At the r²SCAN+rVV10 level, K2Cd2Te2S [#12] shows an n-type DOS effective mass of 0.29 m_e, an electron effective density of states (Nc) at room temperature of 4e+18 cm^-3, a ΔE to next CB of 0.84 eV, a hole effective mass mp* of 0.81 m_e, a density of states effective mass of holes of 2.2 m_e and an effective valence band density of states (300 K) of 8.2e+19 cm^-3.